Computed values

ScGaNb2O8 in C222 | DFT (r2SCAN) | volume of the unit cell 306.4 Å³ | number of formula units Z 2
Ag2AsSe3 in Imm2 | DFT (PBEsol) | volume of the unit cell (12 atoms) 299.2 Å³
TaNbP2 in Pmm2 | DFT-LDA | volume of the unit cell 61.10 Å³ | number of atoms in the cell 4 | volume per atom 15.28 Å³
Ta4NiCo in I422 | optB88-vdW | volume of the unit cell 186.7 Å³ | number of atoms in the cell 12
Na2Co3F12 in P1 | r2SCAN+U | volume of the unit cell (Z = 1) 211.3 Å³
Rb2Mo2OBr6 in I4/mmm | r2SCAN+U+rVV10 | volume of the unit cell (Z = 2) 692.6 Å³
CdIn2SnAs4 in I-42m | SG4 | volume of the unit cell 448.5 Å³ | number of formula units Z 2
Ta2Co3Sn in P63/mmc | r2SCAN+rVV10 | volume of the unit cell 166.3 Å³ | number of atoms in the cell 12